First-principles data

Compound	Symmetry	System	Theory	Remark	Result	expt.
IrNb₆Ta	#65	-	r²SCAN	-	density of states at the Fermi energy 0.79 per eV per atom	-
ordered Hf₀.₆Ti₀.₄N	#139	(110) surface plane, film thickness 8.8 Å	HISS	doubtful	mean density of states in a window of roughly ±0.2 eV centred on E_F 0.299 states/eV per atom	-
Ti2O3	P-1	-	r2SCAN+U	-	E_form -3.13 eV per atom	Ti2O3 (R-3c): formation enthalpy = -1570 kJ/mol (298 K)
SiGe(110) (F-43m) grown on CsO(011) (Immm)	-	-	r2SCAN+rVV10	-	separation work 0.455 J/m^2; minimum distance across the interface d_min 3.75 angstrom; interface dipole potential step ΔV 3.35 eV	-
BaCl₁₈CsTa₆	#163	-	r2SCAN+rVV10	-	E_form -1.84 eV per atom	-
Ir₈SrY₃	#160	-	r²SCAN	-	Sr-site V_zz -0.20 ×10²¹ V/m²; asymmetry parameter of the electric field gradient at Sr 0.00; size of the Sr NMR quadrupolar coupling C_Q 1.50 MHz; highest ν_NQR(Sr) 0.250 MHz	-
Sc2(SeO3)3	P63/m	-	r²SCAN	-	shear modulus μ 13 GPa; Young's modulus of elasticity 31 GPa	-
BiCo₂F₉	#150	-	PET-OMat-S (machine-learned potential)	-	Hill-averaged shear modulus G_H 11.02 GPa; isotropic Young's modulus in the Voigt–Reuss–Hill (VRH) scheme 26.91 GPa; elastic constant C11 15.48 GPa; elastic constant C12 6.57 GPa; elastic constant C13 17.66 GPa; elastic constant C33 82.11 GPa	-